First-principles data

[r²SCAN] Ga4AgZnRh6 (I4/mmm): conventional cell volume = 332.2 Å³, number of atoms in the cell = 24
[MACE-MPA-0 (machine-learned potential)] ScAgOS (P3m1): cell volume (Z = 1) = 73.87 Å³, volume per atom = 18.47 Å³
[r²SCAN] SnNbS2 (P63/mmc): unit cell volume = 168.1 Å³, number of atoms in the cell = 8, volume per atom = 21.02 Å³
[r2SCAN+rVV10] PbRb2F4 (I4/mmm): unit cell volume = 317.4 Å³, number of atoms in the cell = 14